Simulation summary

We ran r2SCAN+SOC on Rb2KTlBr4 [P2/m] (remark: doubtful) and found that its hole mass (harmonic mean over directions) is 1.505 m_e. We ran GLLB-SC on CdHgZn2Te4 [P-42m] and found that its hole mass (harmonic mean over directions) is 0.135 m_e. When ordered RuPSe0.5S0.5 [Pc] (m/n superlattice, m = 2, n = 2) is calculated with r²SCAN, the hole mass (harmonic mean over directions) is 0.644 m_e. When H3GaNF3 [Aem2] is calculated with WC (remark: doubtful), the hole mass (harmonic mean over directions) is 4.164 m_e. When HgMn2Zn2STe4 [P1] is calculated with r²SCAN, the hole mass (harmonic mean over directions) is 0.247 m_e and the largest spin moment on one atom is 4.410 μB. We ran GGA-PBEsol on ordered Rb2Zn0.5Cd0.5Ge0.5Sn0.5 [Cm] and found that its hole mass (harmonic mean over directions) is 1.005 m_e. When ordered In0.75Ga0.25Se0.75S0.25 [Cm] is calculated with r2SCAN+rVV10, the hole mass (harmonic mean over directions) is 0.269 m_e. We ran GGA-PBEsol on ordered Zr0.5Ti0.5O2 [I4_1md] (at 6 GPa) and found that its hole mass (harmonic mean over directions) is 1.974 m_e. We ran optB86b-vdW on Mg2ScNbO6 [R3] and found that its hole mass (harmonic mean over directions) is 2.017 m_e. We ran r²SCAN on AgF2H [P63/mmc] (remark: doubtful) and found that its hole mass (harmonic mean over directions) is 5.910 m_e. When Xe [Fm-3m] (at 2 GPa) is calculated with GAM, the hole mass (harmonic mean over directions) is 1.024 m_e. When Ge4F4I3Br [Cm] is calculated with rVV10 (remark: doubtful), the hole mass (harmonic mean over directions) is 0.987 m_e. We ran GGA-PBEsol on KZnCoH6 [P312] and found that its hole mass (harmonic mean over directions) is 2.292 m_e, its shear modulus (Hill average) is 18.71 GPa, its Young's modulus (Hill average) is 48.68 GPa, its elastic constant C11 is 97.64 GPa and its elastic constant C12 is 39.41 GPa. We ran GGA-PBEsol on K2SiAs2 [Ibam] and found that its hole mass (harmonic mean over directions) is 0.823 m_e, its shear modulus (Hill average) is 11.14 GPa, its Young's modulus (Hill average) is 28.77 GPa, its Poisson's ratio (Hill average) is 0.291 and its longitudinal speed of sound in a polycrystal is 3.599 km/s. When BiSO [I4/mmm] is calculated with GGA-PBEsol (remark: doubtful: the gap is so narrow that the bands may be inverted), the hole mass (harmonic mean over directions) is 0.258 m_e. When gamma-glycine (C2H5NO2) [P3_1] (at 1 GPa) is calculated with HSE06+D3 (remark: doubtful), the hole mass (harmonic mean over directions) is 5.178 m_e. We ran r2SCAN+rVV10 on C6Cl8O4 [P-1] (remark: doubtful) and found that its hole mass (harmonic mean over directions) is 5.495 m_e. When In2Al4AsP3Sb2 [C2] is calculated with GGA-PBEsol (remark: doubtful), the hole mass (harmonic mean over directions) is 0.304 m_e. When ScAl6GaP8 [P3m1] is calculated with WC, the hole mass (harmonic mean over directions) is 0.421 m_e. When Hg2SiTe4 [I-42m] is calculated with GGA-PBEsol, the hole mass (harmonic mean over directions) is 0.151 m_e, the shear modulus (Hill average) is 12.64 GPa, the Young's modulus (Hill average) is 32.59 GPa, the elastic constant C11 is 40.95 GPa and the elastic constant C12 is 14.06 GPa. We ran revTPSS on ordered ZnGa1.5Al0.5O4 [R-3m] and found that its hole mass (harmonic mean over directions) is 1.843 m_e.